Computed values

[r2SCAN+rVV10] Sr2CoRuSi2 (P-4m2): cell volume (Z = 1) = 141.8 Å³
[DFT-HSE06] Pb3Sn2S5 (C2/m): unit cell volume (Z = 2) = 514.1 Å³, volume per atom = 25.70 Å³
[DFT-HSE06] Ca4Zr3TiO12 (No. 2): unit cell volume = 248.2 Å³, number of formula units Z = 1
[DFT (LDA)] orthorhombic GeS (Pnma): cell volume (8 atoms) = 151.0 Å³
[MACE-MPA-0 (machine-learned potential)] cubic CaFeO3: volume of the conventional unit cell = 57.64 Å³, number of formula units Z = 1
[DFT-PBEsol] Al2HfVN4 (R3m): volume of the unit cell (hexagonal axes) = 220.9 Å³, number of formula units Z = 3
[DFT-PBEsol] Al2PSb (R3m): unit-cell volume (hexagonal axes) = 295.5 Å³, number of formula units Z = 3, volume per atom = 24.62 Å³
[DFT-HSE06] β-brass (CuZn) (No. 221): unit cell volume (2 atoms) = 26.00 Å³
[DFT-r2SCAN] ThCo2Ni3 (No. 65): unit cell volume (Z = 2) = 166.9 Å³, volume per atom = 13.91 Å³
[r2SCAN+U+rVV10] Sr2CrO3Br (No. 129): conventional cell volume (Z = 2) = 229.9 Å³
[DFT-r2SCAN] Sn2Si2Ge (No. 8): cell volume = 520.0 Å³, number of formula units Z = 4
[r2SCAN+D3(BJ)] MoPtS3Se (No. 6): volume of the unit cell (6 atoms) = 114.1 Å³
[DFT-r2SCAN] ZrZnGa (F-43m): conventional cell volume = 224.0 Å³, number of formula units Z = 4, volume per atom = 18.67 Å³
[r2SCAN+rVV10] Cd4MnSe5 (I-4): unit cell volume = 552.8 Å³, number of atoms in the cell = 20
[DFT-r2SCAN] BaCa (No. 129): volume of the unit cell = 219.7 Å³, number of formula units Z = 2
[DFT-r2SCAN] LaLuMg2 (No. 225): cell volume = 456.5 Å³, number of formula units Z = 4